Simulation summary

[hybrid DFT (HSE06)] CuPt-ordered GaAlAs₂: computed band gap Eg = 1.7 eV
[r2SCAN+U] MgNi₂AsO₆ (P1), at a temperature of 300 K: 50% quantile of the κL-weighted phonon frequency distribution = 93 cm-1, 90% quantile of the κL-weighted phonon frequency distribution = 178 cm-1
[DFT (r2SCAN)] Ni₂RhPt (P4/mmm): density of states at the Fermi energy = 1.09 per eV per atom
[r2SCAN with HSE06 band edges] TiGeO₄ (Cmmm), Al at the Ge position (Al_{Ge}) (remark: further charges may be stable): number of unpaired electrons in the 0 charge state = 1, number of unpaired electrons in the -1 charge state = 0.00